r2SCAN+U+rVV10 gives Rb3Mo2Cl9 [R3m] a net magnetization of 0.00 μ_B/atom.

r2SCAN+rVV10 predicts that CeP2 (cerium diphosphide) [P21/c] (remark: the magnetic order is undecided) has a net magnetization of 0.32 μ_B/atom.

r2SCANh gives Cs2Hf6O13 [C2/m] a net magnetization of 0.00 μ_B/atom.

r2SCAN+rVV10 predicts that H5O2I [Cm] has a net magnetization of 0.00 μ_B/atom.

r2SCAN+rVV10 gives Mg2Pt [Fm-3m] a net magnetization of 0.00 μ_B/atom.

r2SCAN predicts that LiPdCuSb [F-43m] has a net magnetization of 0.00 μ_B/atom.

r2SCAN predicts that Ca2Nb2O7 (calcium pyroniobate) [Cmc21] has a net magnetization of 0.00 μ_B/atom.

r2SCAN+D4 gives P3O5F3 [Cm] a net magnetization of 0.00 μ_B/atom.